Calculated properties

* monoclinic Al1 Cd4 In1 Si2 Sr2 (C2, #5): DFT (PBEsol) volume 23.1 Å³/atom
* orthorhombic Eu$_{2}$BiVO$_{6}$ (europium bismuth vanadium oxide) (Cmc2$_{1}$, #36): r2SCAN meta-GGA mean electron mass 12.00 m_e
* Zn2V3O8 (C2/m), at 300 K: r²SCAN+U frequency below which heat is carried (50%) 61 cm-1, frequency below which heat is carried (90%) 223 cm-1
* pyrite-type ruthenia, $\mathrm{Si_{O}}$ center, x_Si = 3.12%: MS0 density of states within about 0.4 eV of the Fermi level 0.453 states/eV per atom
* monoclinic Al1 Cu1 S1 Te1 (Cc, #9), (010) face, Cu termination above TeS, from the bulk band edges: r2SCAN meta-GGA surface electron affinity 3.52 eV
* hexagonal InAl$_{3}$Te$_{4}$ (indium aluminum telluride) (P6$_{3}$mc, #186): r²SCAN and r²SCAN+rVV10 electronic permittivity 7.39, ionic permittivity 1.61, refractive index 2.72, birefringence 0.320, reflectance below the gap 0.214, electronic polarisability 42.0 Å³ per formula unit
* monoclinic Br2 La1 S2 Sb1 (P2$_{1}$/c, #14), $\mathrm{Eu_{La}}$ center, 4e site at (0.38, 0.62, 0.26), most favorable growth conditions for the defect: r²SCAN+rVV10 with HSE06 band edges formation energy with Fermi level at valence band top (charge 0) 0.39 eV, formation energy with Fermi level at valence band top (charge -1) 1.59 eV
* tetragonal ZrFeAs$_{2}$ (zirconium iron arsenide) (P4/nmm, #129): r2SCAN meta-GGA calculated band gap 0.00 eV
* cubic Ta$_{6}$MnAl intermetallic (Pm$\bar{3}$, #200): r2SCAN meta-GGA volume 17.1 Å³/atom
* tetragonal Ag2 K1 P1 S4 (I$\bar{4}$2m, #121): DFT (PBEsol) (remark: without LO-TO splitting) top optical phonon 515 cm-1
* MgPtTeO6 (P-31c): r²SCAN with spin–orbit coupling r2SCAN gap with the coupling 2.66 eV
* hexagonal Bi$_{3}$O (bismuth oxide) (P6$_{3}$/mcm, #193): r2SCAN meta-GGA energy of formation -0.12 eV/atom
* orthorhombic Ge1 S1 Se3 Zr1 (Cmc2$_{1}$, #36), T = 600 K: r²SCAN+rVV10 median speed (heat carriers along the best direction) 2.0 km/s, median lifetime (heat carriers along the best direction) 9.2 ps
* tetragonal Fe$_{2}$RuRhPt$_{2}$ intermetallic (P4mm, #99), superlattice period 1 + 1: DFT-LDA (remark: not the ground state; doubtful: it includes the strain energy of another functional's geometry) energy of formation -0.04 eV/atom
* tetragonal MnRuRh$_{6}$ intermetallic (P4/mmm, #123): r2SCAN meta-GGA largest spin moment within a sphere 3.82 μB
* triclinic Ga1 Se2 Te1 (P1, #1): r²SCAN+rVV10 elastic constant (C44) 17.4 GPa, elastic constant (C55) 14.4 GPa, elastic constant (C66) 8.0 GPa, elastic constant (C14) -2.1 GPa, elastic constant (C15) -3.6 GPa, elastic constant (C16) 0.6 GPa
* hexagonal Ti$_{6}$AlSi (titanium aluminum silicide) (P$\bar{6}$m2, #187): r2SCAN meta-GGA volume 16.0 Å³/atom
* rhombohedral HgMnI$_{2}$ (mercury manganese iodide) (R$\bar{3}$m, #166): r²SCAN+U+rVV10 sizes of spin moments (with spin-orbit coupling, Mn) 4.62 μB
* hexagonal Sc$_{3}$Ir$_{2}$Ga$_{3}$ intermetallic (P$\bar{6}$2m, #189): r2SCAN meta-GGA field gradient Vzz (Sc) 4.71 ×10²¹ V/m², field gradient's asymmetry (Sc) 0.06, quadrupole coupling size (Sc) 25.1 MHz, highest NQR line (Sc) 5.37 MHz, field gradient Vzz (Ga) -6.44 ×10²¹ V/m², field gradient's asymmetry (Ga) 0.76
* tetragonal Ta$_{2}$Co intermetallic (I4/mcm, #140), (110) face, Ta termination above 2 Co: r2SCAN meta-GGA work function 3.96 eV
* Ba(AsF6)F (P-1): r2SCAN meta-GGA energy above hull 0.0 meV/atom, cohesive energy 4.24 eV/atom, density 4.54 g/cm³
* C6H18O6OsP3S6 (C2/c), 189Os Mössbauer spectrum: r²SCAN+rVV10 isomer shift against a source of ¹⁸⁹Ir (Os) 1.40 mm/s
* cubic Ta$_{3}$Ni intermetallic (Pm$\bar{3}$n, #223), constrained to the Ta$_{3}$Pd lattice: DFT (PBEsol) net moment 0.00 μB/atom
* Ca2ZrSi4O12 (P21/m), electrons: r²SCAN with spin–orbit coupling highest power factor over relaxation time (300 K) 3.5 ×10¹⁰ W/(m K² s), highest power factor over relaxation time (900 K) 4.5 ×10¹⁰ W/(m K² s)
* orthorhombic NbFeP$_{2}$ (niobium iron phosphide) (Pnma, #62): r2SCAN meta-GGA mean spins with what they induce (Fe) 1.82 μB
* Ca4CuAgN2 (Amm2): r2SCAN meta-GGA wavelength (dip in reflectance) 530 nm, reflectance (dip in reflectance) 41 %
* monoclinic Rh$_{2}$Ni$_{4}$In$_{7}$Sn intermetallic (Pm, #6): PET-OMat-S (machine-learned potential) energy of formation -0.10 eV/atom
* orthorhombic FeNbTe$_{2}$ (iron niobium telluride) (Pmna, #53): DFT (PBEsol) (remark: the magnetic order is undecided) largest atomic moment 1.68 μB, magnetisation 0.22 T, size of the spin polarisation at Fermi level 0.00 %, lead of parallel spins over the best other order 3 meV per magnetic atom
* rhombohedral Li$_{4}$SrP$_{2}$ (lithium strontium phosphide) (R$\bar{3}$m, #166), T = 600 K: r2SCAN meta-GGA frequency below which heat is carried (50%) 61 cm-1, frequency below which heat is carried (90%) 218 cm-1
* monoclinic Ge1 K1 S1 Se2 Tl1 (C2/m, #12): r²SCAN+rVV10 elastic constant (C44) 6.5 GPa, elastic constant (C55) 13.5 GPa, elastic constant (C66) 3.2 GPa, elastic constant (C15) 7.3 GPa, elastic constant (C25) 0.2 GPa, elastic constant (C35) -2.2 GPa
* orthorhombic Ca$_{2}$TiPd$_{3}$Sb$_{4}$ (calcium titanium palladium antimonide) (C222, #21), $\mathrm{Sn_{Sb}}$ center (site 1 of 3), 1/12 substitution: MS-B86bl (remark: doubtful) net spin moment of the cell 1.412 μB
* Cd3GeI8 (R-3m): rVV10 lowest optical phonon at the zone centre (negative if imaginary) 33.56 cm⁻¹